First-principles data

| Compound | Space group | Theory | Unit-cell volume [Å³] | Number of formula units Z | Volume per atom [Å³] |
|---|---|---|---|---|---|
| MoCrAl | I4mm | MACE-MPA-0 (machine-learned potential) | 85.59 | 2 | 14.26 |